Simulation summary

Au₃La₃Sb₄ (I-43d, No. 220), calculated at 300 K by r2SCAN+rVV10 => median group speed of heat-conducting phonon modes 2.0 km/s
BaO₄Sm₂ (Pnma, No. 62), calculated at 600 K by r²SCAN => median vg of heat-carrying phonons along the κ_max direction 1.9 km/s, median lifetime of heat-carrying phonons along the direction of highest thermal conductivity 2.4 ps
AsGe₃P₂ (C2/m, No. 12), calculated at 300 K by r2SCAN+rVV10 => median vg of heat-carrying phonons along the κ_max direction 2.1 km/s, median lifetime of heat-carrying phonons along the direction of highest thermal conductivity 38 ps
Se₈Sn₄Sr (R-3m, No. 166), calculated at 300 K by r2SCAN+rVV10 => median group velocity of heat-carrying phonons along the direction of lowest thermal conductivity 1.0 km/s, τ_median of heat carriers along the axis of smallest κ 16 ps
PdSiSe3 (C2/m), at 300 K by r2SCAN+rVV10 => median group velocity of heat-carrying phonons along the direction of lowest thermal conductivity 0.89 km/s, τ_median of heat carriers along the axis of smallest κ 29 ps
silicon-III, calculated at 300 K by r²SCAN => median group speed of heat-conducting phonon modes 3.8 km/s
CsTmZnSe3 (Cmcm), at 600 K by r2SCAN+rVV10 => median vg of heat-carrying phonons along the κ_max direction 1.2 km/s, median lifetime of heat-carrying phonons along the direction of highest thermal conductivity 4.4 ps
monoclinic indium monoselenide, calculated at 600 K by r2SCAN+rVV10 => median vg of heat-carrying phonons along the κ_max direction 1.6 km/s, median lifetime of heat-carrying phonons along the direction of highest thermal conductivity 9.9 ps
GeS₃SeZr (Cmc2₁, No. 36), calculated at 600 K by r2SCAN+rVV10 => median vg of heat-carrying phonons along the κ_max direction 2.2 km/s, median lifetime of heat-carrying phonons along the direction of highest thermal conductivity 7.5 ps
CaNiO₈Pt₃ (R-3m, No. 166), calculated at 300 K by r2SCAN+U => median vg of heat-carrying phonons along the κ_max direction 2.9 km/s, median lifetime of heat-carrying phonons along the direction of highest thermal conductivity 27 ps
calcium thiocyanate (Ca(SCN)₂) (C2/c, No. 15), calculated at 300 K by r²SCAN => median group speed of heat-conducting phonon modes 2.7 km/s, median heat-carrier lifetime 3.0 ps
potassium copper phosphate (KCuPO₄) (Cmce, No. 64), calculated at 300 K by r²SCAN => median group velocity of heat-carrying phonons along the direction of lowest thermal conductivity 1.9 km/s, τ_median of heat carriers along the axis of smallest κ 13 ps